* SiO<sub>2</sub>(01-11) (P3<sub>2</sub>21)/Ta(100) (Im-3m) interface: r2SCAN+rVV10 (remark: carriers leaked into the film; this method missed its lab check) film's static dielectric constant along the surface normal 4.67